DFT results

Compound  Symmetry  System  Method  Remark  Result
NiCu₃  P4/mmm, No. 123  -  r2SCAN  -  imaginary part of the interband dielectric function at 0.5 eV 58; imaginary part of the interband dielectric function at 0.75 eV 33; imaginary part of the interband dielectric function at 1 eV 32; imaginary part of the interband dielectric function at 1.25 eV 28; imaginary part of the interband dielectric function at 1.5 eV 20; imaginary part of the interband dielectric function at 2 eV 16
ScCu₆Si₂  P4/mmm, No. 123  -  r2SCAN  -  calculated band gap 0.00 eV
ScPt₂Ag  P4/mmm, No. 123  -  PBEsol  without LO-TO splitting  highest phonon wavenumber at q = 0 (without LO–TO splitting) 227 cm^-1
A15 V₃Ge  -  -1.2% uniaxial strain along [110]  WC  -  average DOS within approximately ±0.2 eV of the Fermi level 1.547 states/eV per atom
Ge₁₁As₉P₁₂Se₆₈ glass  -  -  r2SCAN+rVV10  a learned potential made the glass  density (d) 4.060 g/cc; E-modulus 16.339 GPa; mean coordination number ⟨r⟩ 2.433; mean bond length 2.361 angstrom; ΔE_form -0.060 eV/atom
Ag2HgGeTe4  I-4  at 300 K  r2SCAN+rVV10  -  median mean free path of heat-carrying phonons 5.5 nm; median group speed of heat-conducting phonon modes 1.3 km s⁻¹; median lifetime of the phonons responsible for heat conduction 3.4 ps
silver aluminum sulfide  Pna2₁, No. 33  -  r2SCAN  signs depend on the cell's orientation  d33 coefficient for second-harmonic generation -4.59 pm/V; d32 coefficient for second-harmonic generation 1.76 pm/V; d31 coefficient for second-harmonic generation 1.29 pm/V
PbLaAlS₄  P2₁/m, No. 11  -  PBEsol  -  E_form -1.30 eV/atom
C7H10Al3FNO12P3  P-1  P vacancy, site 2i at 0.35 0.83 0.86  DD-RSH-CAM  -  (+1/+2) defect level above the top of the valence band 1.82 eV; (+1/+2) defect level below the bottom of the conduction band 5.69 eV; (0/+1) defect level above the top of the valence band 4.04 eV; (0/+1) defect level below the bottom of the conduction band 3.48 eV; (−1/0) defect level above the top of the valence band 4.77 eV; (−1/0) defect level below the bottom of the conduction band 2.75 eV
Y₂CBr₂  R-3m, No. 166  atomically thin sheet, 2 layers  r2SCAN+D3(BJ)  -  energy of cleavage 0.26 J/m²
Sc4NbZn5  P4/mmm  -  r2SCAN  -  average Sc Bader charge 1.45 e; average Nb Bader charge 0.49 e; average Zn Bader charge -1.25 e
CoNi₁₄Pd  Amm2, No. 38  -  r2SCAN  -  saturation magnetisation μ_0M_s 0.84 T; spin polarisation at the Fermi level -76 %
Cd₂SiO₅  Imm2, No. 44  temperature: 300  Boltzmann equation in PET-MAD, on a structure that the potential relaxed and DFT didn't  -  average phonon thermal conductivity at 300 K from Boltzmann transport with an ML potential 1.40 W/mK; lattice thermal conductivity along the most conductive direction at 300 K from the Boltzmann transport equation with a machine-learned potential 1.63 W/mK; LTC in the most thermally resistive direction at 300 K from the phonon Boltzmann equation with MLIP force constants 1.00 W/mK; κL,max/κL,min at 300 K (MLIP, BTE) 1.63; average isotopically pure lattice thermal conductivity at 300 K (BTE, machine-learning potential) 1.40 W/mK; average phonon linewidth as a percentage of frequency at 300 K from a BTE calculation with a machine learning potential (MLP) 5.56 %
Ba3Pd3Au  C2/m  -  r2SCAN  -  nearest-neighbour Pd–Pd distance 2.64 angstrom; Pd–Au nearest-neighbor distance 2.70 angstrom; Ba–Pd nearest-neighbor distance 3.28 angstrom; Ba–Au nearest-neighbor distance 3.33 angstrom
Tl₃BS₃  P2₁/m, No. 11  interstitial S, in the growth that favours it most  r2SCAN with HSE06 band edges  further charges may be stable  defect formation energy ΔHD,q (q = 0, EF = EV) 0.52 eV; defect formation energy ΔHD,q (q = -1, EF = EV) 2.18 eV; defect formation energy ΔHD,q (q = -2, EF = EV) 2.71 eV
La₃In₃Al₂  Cmcm, No. 63  -  r2SCAN  -  saturation magnetisation μ_0M_s 0.096 T; spin polarisation at the Fermi level 11 %
Bi₂CdGeO₆  Pbcn, No. 60  -  r2SCAN + spin-orbit coupling  -  spin splitting of the valence band 0.00 meV; k-linear spin-splitting coefficient of the valence band 0.00 eV Å; conduction-band spin splitting 0.00 meV; SOC-induced spin-splitting parameter α (conduction band) 0.00 eV Å
GeI2 on ZrS2  -  -  HSE06 with r2SCAN's spin-orbit shift  -  calculated band gap Eg of the bottom layer 1.98 eV; calculated band gap Eg of the top layer 2.66 eV
Mg₅InBi₄  P-3m1, No. 164  -  r2SCAN+rVV10  -  bulk modulus B0 40 GPa
Ru₃Pt₂Ag  Cm, No. 8  -0.5% biaxial strain in the (001) plane  MS0  -  average DOS within approximately ±0.2 eV of the Fermi level 1.039 states/eV per atom
Ti4Ni2Al5  P2/m  -  r2SCAN  -  bulk resistivity times mean free path along the axis where the product is largest 31.8 ×10⁻¹⁶ Ω m²
Pr₂Rh₃Ge₅  Ibam, No. 72  -  r2SCAN  -  average Pr Bader charge 1.58 e; average Rh Bader charge -0.81 e; average Ge Bader charge -0.14 e
Zr₂MnPt  P4/mmm, No. 123  -  r2SCAN  -  lightness (L*) 79; colour parameter a* 5; yellowness (b*) 11; metric chroma C*ab 11
HfZrTiNi₂Pd₂As₄  Pm, No. 6  holes  HSE06 + spin-orbit coupling  -  thermoelectric power at 600 K and a carrier density of 1e+18 cm⁻³ -3 μV K⁻¹; thermoelectric power at 600 K and a carrier density of 1e+19 cm⁻³ -2 μV K⁻¹; thermoelectric power at 600 K and a carrier density of 1e+20 cm⁻³ 9 μV K⁻¹; thermoelectric power at 600 K and a carrier density of 1e+21 cm⁻³ 45 μV K⁻¹